Compound & Symmetry & Method & Volume of the unit cell (32 atoms) [Å³] & Volume per atom [Å³] \\
\hline
GeLa$_{2}$N$_{2}$Rh$_{2}$Si & Imma, orthorhombic & MACE-MPA-0 (machine-learned potential) & 543.6 & 16.99 \\